Calculated properties

* Sn2Bi2Te5 in R3m, No. 160: rev-vdW-DF2 unit cell volume (hexagonal axes) 929.7 Å³, number of atoms in the cell 27
* NbRh2 in Fd-3m, No. 227: PBEsol cell volume 364.4 Å³, number of atoms in the cell 24
* Na2Mn2PAs in P4mm, No. 99: MACE-MPA-0 (machine-learned potential) (remark: doubtful: it relaxed to a cell whose proportions differ from the given one's by over 8%) volume of the unit cell 108.5 Å³, number of formula units Z 1, volume per atom 18.08 Å³
* CsCl-type TmAu: rev-vdW-DF2 cell volume (2 atoms) 43.66 Å³